Calculated properties

tetragonal BaLa (P4/nmm); r²SCAN; crystal density: 4.60 g cm⁻³
Al0.49La0.34Ba0.17O1.415 glass; r²SCAN+rVV10 (remark: a learned potential made the glass; this method failed its lab check; its conductivities tend to be low); thermal conductivity (Allen-Feldman, 300 K): 0.688 W/(m·K); heat diffusivity at 300 K: 0.338 mm²/s
Sc2SeTe2 (R-3m), +1.6% biaxial strain in the (0001) plane; rVV10; cell volume per atom: 29 Å3/atom
rhombohedral Na2PbGeCl6 (R3); LDA; cell volume per atom: 25 Å3/atom
SrCa4O5 (C2/m), interstitial O; r²SCAN with HSE06 band edges; emission linewidth at 300 K for hole capture by the -2 charge state: 0.67 eV
monoclinic La(CN2)Cl (P21/m), Mg_La center; r²SCAN with HSE06 band edges (remark: further charges may be stable); PL FWHM (300 K, electron capture, initial charge 0): 0.55 eV
orthorhombic CaCoCl4 (Cmcm); r²SCAN+U+rVV10; electron m* (∥ b): 37 m0
Ca2MgCrN4 (Pmn21); r²SCAN + spin-orbit coupling; valence-band spin splitting: 0.00 meV; conduction-band spin splitting: 0.00 meV
cubic IrPTe (P213); r²SCAN; hull distance: 7 meV atom⁻¹; cohesive energy: 4.84 eV/atom; crystal density: 10.45 g cm⁻³; DFT+SOC formation energy: -0.563 eV/atom
NaSmTiO4 (P4/nmm); r²SCAN; vibrational frequency with the highest IR intensity: 331 cm-1; intensity of the strongest IR band: 2429 km/mol; combined IR intensity of all vibrational modes: 7235 km/mol; highest longitudinal-optic (LO) polar mode frequency: 908 cm-1
YZn (111)/CaF2 (111) interface; r²SCAN+rVV10; smallest cross-interface atomic separation: 2.23 Å; interface dipole Δ: 0.610 eV
trigonal SrCaPd2P2 (P-3m1); r²SCAN; hyperbolic bandwidth: 0.52 eV; average interband ε₂ between 800 and 2500 nm: 8.2
rhombohedral Sn4BiSb2 (R-3m); r²SCAN+rVV10 (remark: metallic, and in good metals electrons carry most of the heat); K/μ: 1.70; P-wave velocity VP: 3.40 km/s; transverse elastic wave velocity vt: 1.95 km/s; Debye-averaged speed of sound: 2.17 km/s; ΘD: 209 K; lower limit of lattice thermal conductivity: 0.42 W/(m·K)
orthorhombic SrGeOSe2 (P212121), As_Se center; the study of a defect (r²SCAN+rVV10, along one configuration coordinate); room-temperature linewidth of the acceptor emission band: 0.38 eV; total Huang-Rhys (HR) factor of the defect centre: 13.4
rhombohedral GdNiIn4Ge2 (R-3m); PBEsol; ΔEf: -0.3 eV/atom
baddeleyite-type titanium dioxide, H_i center, at the allowed chemical potentials that minimize its formation energy; r²SCAN with HSE06 band edges (remark: further charges may be stable); ΔHf (EF = E_VBM + Eg/2): 0.30 eV